DFT results

According to MACE-MPA-0 (machine-learned potential), orthorhombic Ba2SrO3 (Cmcm) has a volume of the unit cell (Z = 4) of 488.2 Å³. At the MACE-MPA-0 (machine-learned potential) level, monoclinic Co3Pt3Cu (Cm) shows a conventional cell volume of 187.7 Å³ and a number of atoms in the cell of 14. At the PBE level, NaBaPtP (Pnma) shows a unit cell volume of 386.4 Å³, a number of atoms in the cell of 16 and a volume per atom of 24.15 Å³. At the r2SCAN level, monoclinic LiGaSi2O6 (Cc) shows a conventional cell volume (40 atoms) of 728.0 Å³. At the PBEsol level, monoclinic MgZnPbSnSe4 (P2/m) shows a volume of the conventional unit cell of 186.3 Å³ and a number of formula units Z of 1. According to r2SCAN, monoclinic MgAl2GeO6 (P21/c) has a unit-cell volume (40 atoms) of 401.6 Å³. According to PBEsol, tetragonal Sr2Zn4Ga3Sn (P-4m2) has a unit cell volume of 207.6 Å³ and a number of atoms in the cell of 10. At the MACE-MPA-0 (machine-learned potential) level, orthorhombic Zr2NbSiO8 (Cmmm) shows a volume of the unit cell (24 atoms) of 278.0 Å³. At the SevenNet-0 (machine-learned potential) level, cubic PbCaTiSnO6 (F-43m) shows a conventional cell volume of 518.5 Å³ and a number of atoms in the cell of 40. According to LDA, rhombohedral Cd4SeTe3 (R-3m) has a unit cell volume (hexagonal axes) of 602.4 Å³, a number of formula units Z of 3 and a volume per atom of 25.10 Å³. At the PBEsol level, Rb2PdNiH6 (P-3m1) shows a volume of the conventional unit cell of 147.6 Å³ and a number of atoms in the cell of 10. According to r2SCAN, monoclinic CuZn2GaTe4 (Pc) has a unit cell volume of 447.2 Å³ and a number of atoms in the cell of 16. According to AM05, rhombohedral Sn4As3 (R-3m) has a cell volume V (hexagonal axes, 21 atoms) of 517.4 Å³. According to r2SCAN, ScCo2B2 (Fddd) has a volume of the conventional unit cell of 440.0 Å³, a number of formula units Z of 8 and a volume per atom of 11.00 Å³. At the r2SCAN level, rhombohedral BaAl2ZrO6 (R-3) shows a unit cell volume (hexagonal axes) of 433.2 Å³ and a number of formula units Z of 3. At the r2SCAN level, orthorhombic Zn2GeSe2S2 (Fmm2) shows a cell volume V of 639.8 Å³ and a number of formula units Z of 4. At the r2SCAN level, orthorhombic Na2HgF4 (Pbam) shows a volume of the conventional unit cell of 195.0 Å³ and a number of formula units Z of 2. At the r2SCAN+D3(BJ) level, monoclinic ordered Sb2S1.5Se1.5 (P2/m) shows a unit-cell volume of 261.4 Å³ and a number of atoms in the cell of 10. According to r2SCANh, delafossite CuFeO2 has a cell volume V (hexagonal axes, 12 atoms) of 135.6 Å³. According to r2SCAN+rVV10, triclinic BaBiVO5 (P1) has a volume of the conventional unit cell (Z = 2) of 256.3 Å³. According to HSEsol, triclinic Y6Bi17TcO36 (P1) has a volume of the unit cell of 1005 Å³ and a number of atoms in the cell of 60. According to PET-OMat-S (machine-learned potential), tetragonal FeTi2Ga2 (P4/mbm) has a unit cell volume (10 atoms) of 150.4 Å³. At the r2SCAN level, tetragonal Ti2GeAs3 (P-4m2) shows a volume of the unit cell (6 atoms) of 100.3 Å³. At the PBEsol level, trigonal SnGe4Si (P3m1) shows a volume of the conventional unit cell (6 atoms) of 145.4 Å³.